Simulation summary

| crystal | space group | theory | E_above_hull [meV per atom] | cohesive energy of the solid [eV per atom] | total density of states (TDOS) at E_F [per eV per atom] | band-structure Sommerfeld coefficient γ_band [mJ/(mol K²)] | mass density [g/cm^3] | spin-orbit-corrected formation energy per atom [eV per atom] |
|---|---|---|---|---|---|---|---|---|
| YTi6Sn4 | R-3m | r2SCAN meta-GGA | 0.0 | 4.61 | 0.63 | 16.4 | 6.34 | -0.499 |